crystal & symmetry & functional & result \\
\hline
Cu$_4$GaGe & Cmcm & r2SCAN & CIE 1976 lightness 88; colour parameter a* -2; CIELAB yellow-blue coordinate b* 9; CIELAB chroma C* 10 \\
LaCu$_3$ & Pnma & r2SCAN & CIE 1976 lightness 81; colour parameter a* 1; CIELAB yellow-blue coordinate b* 9 \\
Pd$_{21}$Sn$_2$P$_6$ & Fm-3m & r2SCAN & CIE 1976 lightness 79; colour parameter a* -1; CIELAB yellow-blue coordinate b* 11; CIELAB chroma C* 11 \\
VWRhIr & I-4m2 & r2SCAN & CIE 1976 lightness 84; colour parameter a* -2; CIELAB yellow-blue coordinate b* 3; CIELAB chroma C* 4 \\
Ca$_2$Pd$_4$GaAs$_3$ & P-4m2 & r2SCAN & CIE 1976 lightness 80; colour parameter a* -3; CIELAB yellow-blue coordinate b* 24; CIELAB chroma C* 25 \\
Sc$_2$MoMn & P4mm & r2SCAN & CIE 1976 lightness 77; colour parameter a* 0.00; CIELAB yellow-blue coordinate b* 1; CIELAB chroma C* 1 \\
ScNbFe$_2$ & P4/mmm & r2SCAN & CIE 1976 lightness 78; colour parameter a* 3; CIELAB yellow-blue coordinate b* -1; CIELAB chroma C* 3 \\
Y$_4$Rh$_3$Ge & Pmm2 & r2SCAN & CIE 1976 lightness 80; colour parameter a* 1; CIELAB yellow-blue coordinate b* 2; CIELAB chroma C* 2 \\